DFT results

| compound | space group | method | remark | result |
|---|---|---|---|---|
| YZnIn | C2/m, #12 | r2SCAN meta-GGA | - | cell volume V 270.6 Å³; number of atoms in the cell 12 |
| Li2SiSe3 | Cmc2_1, #36 | PET-OMAD-S (machine-learned potential) | - | volume of the conventional unit cell (Z = 4) 542.2 Å³ |
| Al2O3 | R3m, #160 | PET-OMAD-S (machine-learned potential) | - | unit-cell volume (hexagonal axes, Z = 3) 136.9 Å³ |
| Pt2Te3 | R-3m | rev-vdW-DF2 | - | unit cell volume (hexagonal axes) 725.0 Å³; number of atoms in the cell 30 |
| monoclinic SrBiO3 | - | r2SCAN meta-GGA | - | conventional cell volume 310.0 Å³; number of formula units Z 4 |
| InGaSeTe | P1, #1 | DFT-LDA | doubtful: it relaxed to a cell whose proportions differ from the given one's by over 8% | volume of the conventional unit cell 107.3 Å³; number of atoms in the cell 4 |
| PdAuSn2 | Pnnm | r2SCAN meta-GGA | - | unit-cell volume 171.0 Å³; number of atoms in the cell 8; volume per atom 21.38 Å³ |
| NiCoO4 | P2/m, #10 | r2SCAN meta-GGA | - | conventional cell volume (Z = 1) 61.20 Å³ |
| Ta2Co | I4/mcm | PET-MAD-S 1.6 (machine-learned potential) | - | unit-cell volume (Z = 4) 183.6 Å³ |
| TaNb3Se8 | P-3m1, #164 | HSE06+D3(BJ) | - | volume of the unit cell 240.3 Å³; number of formula units Z 1 |
| Hf2TaNi | P4/mmm, #123 | r²SCAN+rVV10 | - | conventional cell volume 70.84 Å³; number of formula units Z 1 |
| Au2Cu | P4/nmm, #129 | OFR2 | - | cell volume 91.37 Å³; number of formula units Z 2 |
| Sn2Cu | P-3m1, #164 | r2SCAN meta-GGA | - | unit cell volume (Z = 1) 65.81 Å³ |
| CrNi3Zn2 | P4/mmm, #123 | PET-OMat-S (machine-learned potential) | - | cell volume V (6 atoms) 70.16 Å³; volume per atom 11.69 Å³ |
| TiFeSb | F-43m, #216 | r²SCAN+rVV10 | - | unit cell volume (12 atoms) 213.1 Å³ |
| CaMgAu2 | P4/mmm, #123 | vdW-DF | - | unit cell volume (4 atoms) 87.74 Å³ |
| CuPt-ordered InAlP2 | R3m, #160 | PBE+D3 | - | unit-cell volume (hexagonal axes, 12 atoms) 278.2 Å³ |
| thortveitite-type Sc2Ge2O7 | - | SevenNet-0 (machine-learned potential) | - | unit cell volume (22 atoms) 283.3 Å³; volume per atom 12.88 Å³ |
| Au2In2PdSb | R3m, #160 | r2SCAN meta-GGA | - | unit-cell volume (hexagonal axes, Z = 3) 407.4 Å³ |
| Cd2AsCl | P3m1, #156 | DFT (PBE) | - | cell volume V 123.4 Å³; number of atoms in the cell 4 |
| CaCu5-type SrCu5 | P6/mmm, #191 | r2SCAN meta-GGA | - | volume of the conventional unit cell 93.96 Å³; number of atoms in the cell 6 |
| beta-UO3 | P21 | r2SCAN meta-GGA | - | unit-cell volume 617.2 Å³; number of formula units Z 10 |
| BeZnGe2N4 | Aem2 | r2SCAN meta-GGA | - | conventional cell volume 330.8 Å³; number of atoms in the cell 32 |
| HfCl | R-3m, #166 | r2SCAN meta-GGA | - | cell volume (hexagonal axes, Z = 6) 271.6 Å³ |